DFT results

## Mg3PdAu4 (P4/mmm)
DFT-r2SCAN results
N(EF): 0.29 per eV per atom

## MgCoCu (Imma)
DFT-r2SCAN results
N(EF): 0.53 per eV per atom

## ordered Zr3In0.5Al0.5 (Pm-3)
DFT-r2SCAN results
N(EF): 1.13 per eV per atom

## MgPtIn4 (Cmcm)
DFT-r2SCAN results
N(EF): 0.27 per eV per atom

## Sc3PdSi3 (C2/m)
DFT-r2SCAN results
N(EF): 0.40 per eV per atom

## Nb3Mn7FeIn (P3m1)
DFT-r2SCAN results
N(EF): 0.79 per eV per atom

## V3FeRh4 (Pmc21)
DFT-r2SCAN results
N(EF): 0.48 per eV per atom

## ScZr5 (Amm2)
DFT-r2SCAN results
N(EF): 0.70 per eV per atom

## La2PdAl6Si4 (R-3m)
DFT-r2SCAN results
N(EF): 0.25 per eV per atom

## AuSnTe3 (P-1)
r2SCAN+rVV10 results
N(EF): 0.19 per eV per atom

## Co4AlGe (Pmc21)
DFT-r2SCAN results
N(EF): 0.56 per eV per atom

## Zr4FeIr (I422)
DFT-r2SCAN results
N(EF): 0.77 per eV per atom

## Mg2Rh3Sn (Cmmm)
DFT-r2SCAN results
N(EF): 0.26 per eV per atom

## Cu2PtAl (I-4m2)
DFT-r2SCAN results
N(EF): 0.32 per eV per atom

## Lu7Te (Cmcm)
DFT-r2SCAN results
N(EF): 0.99 per eV per atom

## LaPt2Ga2 (I4/mmm)
DFT-r2SCAN results
N(EF): 0.64 per eV per atom